[r²SCAN] ZnNi5 (No. 155) (remark: another spin order may be lower): magnetic moment per formula unit = 2.77 μB
[PBE+U] Na2VSiO5 (P4/nmm) (remark: other calculations of this phase find no net moment): magnetic moment = 1.00 μB per formula unit
[r²SCAN] zeta-Mn2N (Pbcn): magnetic moment = 0.00 μB/formula unit
[r²SCAN] Ag8Co (No. 139) (remark: not the ground state): total magnetic moment = 1.96 μB/formula unit
[r²SCAN] CeInOS2 (No. 129): total magnetic moment = 0.73 μB per formula unit
[r2SCANh] Cd8Ga7AlP8S8 (P1): M_tot per f.u. = 0.00 μB
[r2SCAN+rVV10] BaGeSiF (No. 129): total magnetic moment = 0.00 μB/formula unit
[r²SCAN] La3Co2Ge2H3O (No. 44): magnetic moment = 0.00 μB/formula unit
[r²SCAN] ZnInON (No. 31): total magnetic moment = 0.00 μB/formula unit
[r²SCAN] MgFeIr2 (No. 225): net magnetic moment = 4.18 μB per formula unit
[r²SCAN] scandium digermanide (No. 63): total magnetic moment per formula unit = 0.00 μB
[BEEF-vdW] TiFeCoSi (No. 216) (remark: other calculations of this phase find no net moment): magnetic moment = 1.0 μB/formula unit
[HSE06] AlCoAg14 (No. 65) (remark: another spin order may be lower): total magnetic moment per formula unit = 2.04 μB
[HSE06] SrAl2SiO3N2 (No. 19): M_tot per f.u. = 0.00 μB
[PBE] UIr2Si2 (No. 129): total spin moment = 0.00 μB per formula unit
[r²SCAN] RuCoAl (No. 63) (remark: another spin order may be lower): magnetic moment per formula unit = 2.70 μB
[r²SCAN] barium zincate (No. 152): magnetic moment = 0.00 μB per formula unit
[TM] Heusler TiCo2Al (No. 225): magnetic moment = 1.0 μB/formula unit
[LDA] Fe3Au8 (No. 12) (remark: another spin order may be lower): magnetic moment = 9.34 μB/formula unit
[r²SCAN] RbYbPt3 (P-3m1): magnetic moment = 0.49 μB per formula unit
[PBE] Pt2Co2Cu11Ni (No. 139) (remark: another spin order may be lower): magnetic moment = 3.87 μB/formula unit
[r²SCAN] Ni21Ga2B6 (Fm-3m): total magnetic moment per formula unit = 1.95 μB
[r2SCAN+U] MnO2 (Fd-3m): total magnetic moment = 3.0 μB/formula unit
[r²SCAN] thallium selenite (No. 8): total spin moment = 0.00 μB/formula unit
[LDA] bismuth monoxide (No. 166): total spin moment = 0.00 μB/formula unit
[B1WC] AgFeI4 (No. 82) (remark: not the ground state): magnetic moment = 5.00 μB per formula unit
[BEEF-vdW] Ru6Cd5P (No. 71) (remark: another spin order may be lower): total spin moment = 2.84 μB/formula unit
[r²SCAN] GaRhO4 (P21/c): total spin moment = 0.00 μB per formula unit
[PBEsol] Li2TaOsO6 (No. 146) (remark: other calculations of this phase find no net moment): magnetic moment = 2.54 μB per formula unit
[PBEsol] Y2Rh3Cu (No. 166): total spin moment = 0.00 μB/formula unit
[PBEsol] Co2NiPd11Sb2 (No. 139) (remark: another spin order may be lower): magnetic moment = 6.89 μB per formula unit
[r²SCAN] Cs2BaZn4Ga4Sb8O32 (No. 81): total magnetic moment = 0.00 μB per formula unit